DFT-r2SCAN gives Fe3Pd4Cu (P4/mmm) (remark: the magnetic order is undecided) a net magnetic moment per formula unit of 10.78 μB. DFT-r2SCAN predicts that potassium tetrafluoromanganate(III) (KMnF4) (P21/c) has a magnetic moment of 4.00 μB per formula unit. DFT-PBEsol predicts that CuMoF6 (R-3) (remark: another spin order may be lower) has a total magnetic moment of 1.00 μB/formula unit. r2SCAN+rVV10 gives Gd3Si6N11 (P4bm) (remark: the magnetic order is undecided) a net magnetic moment of 7.0 μB per formula unit. DFT-PBE gives NbCrCSi (P4/mmm) (remark: another spin order may be lower) a magnetic moment per formula unit of 1.73 μB. OFR2 gives europium diselenide (EuSe2) (Immm) (remark: another spin order may be lower) a net magnetic moment of 6.00 μB/formula unit. DFT-r2SCAN gives Mn5FeGa2O12 (Cm) (remark: another spin order may be lower) a magnetic moment of 23.0 μB per formula unit. DFT-r2SCAN predicts that LaPd2Si2 (I4/mmm) has a magnetic moment per formula unit of 0.00 μB. WC predicts that CsCl-type TiCo has a magnetic moment of 0.81 μB per formula unit. DFT-r2SCAN predicts that LaCd3Bi3 (R-3) has a net magnetic moment per formula unit of 0.00 μB. HSE06+D3 predicts that ScAlP2 (I-42d) has a total spin moment per formula unit of 0.00 μB. r2SCAN+D4 predicts that GaSe3S3Br3 (P-1) has a net magnetic moment of 0.00 μB per formula unit.